- S5Sn3 (#194): r2SCAN+rVV10 cell volume V (Z = 2) 382.4 Å³
- Cd2Te3Tl2 (#92): r²SCAN unit cell volume (28 atoms) 973.0 Å³
- AuNiS2 (#166): r²SCAN unit cell volume (hexagonal axes, Z = 3) 207.7 Å³, volume per atom 17.31 Å³
- C4GdLa (#65): r²SCAN volume of the conventional unit cell 190.4 Å³, number of formula units Z 2
- Cs2LaPuSe4 (#10): r2SCAN+rVV10 volume of the conventional unit cell 278.1 Å³, number of atoms in the cell 8
- C15 ZrV2 (Fd-3m): TPSS unit cell volume 387.5 Å³, number of formula units Z 8
- Br2ClRb3 (#164): PET-OMat-S (machine-learned potential) cell volume V (Z = 1) 247.8 Å³, volume per atom 41.30 Å³
- As2S3 (P63cm): r2SCAN+rVV10 cell volume V 256.5 Å³, number of atoms in the cell 10
- CaIn22S48Sc8Tc (#146): r²SCAN cell volume V (hexagonal axes) 5278 Å³, number of atoms in the cell 240, volume per atom 21.99 Å³
- Cu2GaInO4 (#164): SevenNet-l3i5+D3(BJ) (machine-learned potential) cell volume V (8 atoms) 99.58 Å³, volume per atom 12.45 Å³
- HfPdPtRh (#47): r²SCAN unit cell volume (Z = 1) 62.32 Å³, volume per atom 15.58 Å³
- Hf3Ir (Pm-3n): MACE-MPA-0 (machine-learned potential) conventional cell volume (Z = 2) 155.8 Å³, volume per atom 19.47 Å³